First-principles data

We ran r2SCAN + spin-orbit coupling on cubic BaSnO3 (space group Pm-3m) and found that its S (undoped, τ ∝ 1/DOS, 900 K) is -810 uV/K.